Simulation summary

crystal & space group & method & theoretical band gap E_g [eV] \\
\hline
Hf2ON2 & P1 & HSE & 3.3 \\